{"formula": "YTiIr2Al", "sg": "I-4m2", "xc": "r2SCAN meta-GGA", "volume [Å³ per atom]": 18.4}